GGA-PBEsol gives V2GaS4 (Fd-3m) (remark: not the ground state) a volume of the conventional unit cell (56 atoms) of 992.4 Å³.
HSE06+D3(BJ) gives La3N2 (R-3m) a conventional cell volume (hexagonal axes, 15 atoms) of 324.4 Å³.
GGA-PBEsol gives CdSe (P63/mmc) a cell volume V (4 atoms) of 90.80 Å³.
GGA-PBE predicts that MnTiO3 (R3c) (remark: not the ground state) has a volume of the unit cell (hexagonal axes, 30 atoms) of 327.9 Å³.
PET-OMat-S (machine-learned potential) predicts that NiPt2Fe (P4/mmm) has a cell volume V (Z = 1) of 54.69 Å³ and a volume per atom of 13.67 Å³.
PET-OMAD-S+D3(BJ) (machine-learned potential) gives 2H-ScCuO2 a unit cell volume (Z = 2) of 98.18 Å³ and a volume per atom of 12.27 Å³.
r²SCAN predicts that ZnAl2O4 spinel (Fd-3m) has a conventional cell volume (Z = 8) of 527.5 Å³.
r²SCAN predicts that YGaF6 (Fm-3m) has a volume of the unit cell of 535.5 Å³, a number of atoms in the cell of 32 and a volume per atom of 16.73 Å³.
PET-OMAD-S (machine-learned potential) gives Sc2GaN3 (P2/m) a unit cell volume (12 atoms) of 127.8 Å³.
r²SCAN predicts that TaLa4N5 (I4) has a cell volume V of 336.6 Å³ and a number of atoms in the cell of 20.
HSE06 gives Al4PtIr2 (R-3m) a volume of the conventional unit cell (hexagonal axes) of 311.8 Å³ and a number of formula units Z of 3.
PET-MAD-S 1.6 (machine-learned potential) predicts that Ta2Nb2CN (P3m1) has a unit cell volume (Z = 1) of 82.59 Å³.
CHGNet 0.3.0 (machine-learned potential) predicts that MoSi2 (Fm-3m) has a volume of the conventional unit cell of 211.2 Å³ and a number of formula units Z of 4.
GGA-PBE predicts that WZnO3 (R-3c) has a conventional cell volume (hexagonal axes, 30 atoms) of 329.3 Å³ and a volume per atom of 10.98 Å³.
PBE+D3(BJ) predicts that VGaTe4 (P2/m) has a volume of the unit cell (6 atoms) of 153.5 Å³.
rev-vdW-DF2 gives PbInTe (R-3m) a unit cell volume (hexagonal axes) of 689.8 Å³, a number of formula units Z of 6 and a volume per atom of 38.32 Å³.
r²SCAN+rVV10 predicts that Bi2Eu3S6 (C2/m) has a unit cell volume of 600.6 Å³ and a number of formula units Z of 2.
r²SCAN gives rocksalt GaTe (Fm-3m) a unit cell volume of 201.3 Å³ and a number of formula units Z of 4.
r²SCAN gives MgSc3O (Pm-3m) a cell volume of 89.86 Å³ and a number of atoms in the cell of 5.
r²SCAN predicts that Mn2LaPN (Cmcm) has a volume of the unit cell (20 atoms) of 311.2 Å³.
r²SCAN gives PbSr3S4 (Pm-3m) a unit cell volume of 218.9 Å³, a number of atoms in the cell of 8 and a volume per atom of 27.36 Å³.
GGA-PBEsol predicts that Ge2SnS2Te (Imm2) has a volume of the unit cell of 278.6 Å³ and a number of atoms in the cell of 12.
r²SCAN predicts that In4NP2As (Pmm2) has a unit-cell volume of 187.4 Å³, a number of formula units Z of 1 and a volume per atom of 23.43 Å³.
GGA-PBEsol gives Hf2GeSi3N8 (Pm) a unit-cell volume of 176.2 Å³ and a number of formula units Z of 1.